Simulation summary

AgF11Ta2 [Ibam, orthorhombic] by r²SCAN => distance to the convex hull 35 meV/atom, energy of cohesion 5.18 eV atom⁻¹, ρ_calc 5.28 g/cm3, formation enthalpy with spin-orbit coupling -3.143 eV atom⁻¹
Br4KNaSr [Imma, orthorhombic] by r2SCAN+rVV10 => distance to the convex hull 58 meV/atom, energy of cohesion 3.49 eV atom⁻¹, ρ_calc 3.28 g/cm3
kieserite-type MgSeO4·H2O by r²SCAN => distance to the convex hull 0.0 meV/atom, energy of cohesion 3.99 eV atom⁻¹, ρ_calc 3.18 g/cm3
CdCl6MnPb [P-31c, trigonal] by r2SCAN+U+rVV10 => distance to the convex hull 23 meV/atom, ρ_calc 4.15 g/cm3, formation enthalpy with spin-orbit coupling -1.400 eV atom⁻¹
MnSb4O12 [P1] by r2SCAN+U => distance to the convex hull 50 meV/atom, ρ_calc 6.07 g/cm3, formation enthalpy with spin-orbit coupling -1.525 eV atom⁻¹
SrNH [Pnma] by r²SCAN => distance to the convex hull 0.0 meV/atom, energy of cohesion 3.79 eV atom⁻¹, ρ_calc 4.10 g/cm3
paralstonite BaC2CaO6 by r²SCAN => distance to the convex hull 0.0 meV/atom, energy of cohesion 6.08 eV atom⁻¹, ρ_calc 3.70 g/cm3 [lab value: density = 3.75 g/cm³ (paralstonite)]
C18H22CuN4O8 [P-1, triclinic] by r2SCAN+rVV10 => distance to the convex hull 170 meV/atom, energy of cohesion 4.85 eV atom⁻¹, ρ_calc 1.78 g/cm3
Cd6O8Sn [Fm-3m, cubic] by r²SCAN => distance to the convex hull 15 meV/atom, energy of cohesion 3.54 eV atom⁻¹, ρ_calc 7.44 g/cm3, formation enthalpy with spin-orbit coupling -1.373 eV atom⁻¹
SbSeCl [Pnma] by r2SCAN+rVV10 => distance to the convex hull 0.0 meV/atom, energy of cohesion 2.93 eV atom⁻¹, ρ_calc 4.99 g/cm3, formation enthalpy with spin-orbit coupling -0.655 eV atom⁻¹
Ba3MgO9Ru2 [P-3m1, trigonal] by r²SCAN => distance to the convex hull 12 meV/atom, energy of cohesion 5.39 eV atom⁻¹, ρ_calc 6.63 g/cm3
ScNpBr6 [C2/m] by r2SCAN+rVV10 => distance to the convex hull 79 meV/atom, energy of cohesion 4.13 eV atom⁻¹, ρ_calc 4.88 g/cm3, formation enthalpy with spin-orbit coupling -1.841 eV atom⁻¹
Cs2Cd3Te4 [Ibam] by r2SCAN+rVV10 => distance to the convex hull 0.0 meV/atom, energy of cohesion 2.60 eV atom⁻¹, ρ_calc 5.42 g/cm3, formation enthalpy with spin-orbit coupling -0.866 eV atom⁻¹ [lab value: Cs2Cd3Te4 (phase not stated): density = 5.54 g/cm³]
BeCl3Cs [C2/m, monoclinic] by r2SCAN+rVV10 => distance to the convex hull 0.0 meV/atom, energy of cohesion 3.77 eV atom⁻¹, ρ_calc 3.00 g/cm3
PaRb3Te8U3 [R-3m, rhombohedral] by r2SCAN+rVV10 => distance to the convex hull 14 meV/atom, energy of cohesion 4.36 eV atom⁻¹, ρ_calc 6.01 g/cm3
H8Na6V [Fm-3m, cubic] by r²SCAN => distance to the convex hull 0.0 meV/atom, energy of cohesion 2.28 eV atom⁻¹, ρ_calc 1.62 g/cm3
Cu3Pu2Rh [R-3m, rhombohedral] by r²SCAN (remark: One compound that might be among its lowest competing phases, Pu31Rh20 (space group I4/mcm, with 102 atoms in its primitive cell), went uncalculated, so the energy above the hull may be too low) => distance to the convex hull 7 meV/atom
Ag2CuCoF6 [P21/c] by r2SCAN+U => distance to the convex hull 15 meV/atom, ρ_calc 6.05 g/cm3
C8H7ClO2 [P21/c, monoclinic] by r2SCAN+rVV10 => distance to the convex hull 188 meV/atom, energy of cohesion 5.02 eV atom⁻¹, ρ_calc 1.53 g/cm3
InO4ScZn [Imma, orthorhombic] by r²SCAN => distance to the convex hull 57 meV/atom, energy of cohesion 5.20 eV atom⁻¹, ρ_calc 5.58 g/cm3
AsF6Li2Na [R3, rhombohedral] by r²SCAN => distance to the convex hull 66 meV/atom, energy of cohesion 3.95 eV atom⁻¹, ρ_calc 3.24 g/cm3
Bi2IO4Sm [P4/mmm, tetragonal] by r²SCAN (remark: 4f levels left out) => distance to the convex hull 0.0 meV/atom, ρ_calc 8.31 g/cm3, formation enthalpy with spin-orbit coupling -1.974 eV atom⁻¹
Fr3OI [P63/mmc] by r2SCAN+rVV10 => distance to the convex hull 0.0 meV/atom, ρ_calc 6.53 g/cm3, formation enthalpy with spin-orbit coupling -1.440 eV atom⁻¹
CaO3V [C2/c, monoclinic] by r2SCAN+U => distance to the convex hull 12 meV/atom, ρ_calc 4.29 g/cm3 [lab value: CaO3V (perovskite type, Pnma): density = 4.291 g/cm³ (X-ray cell volume)]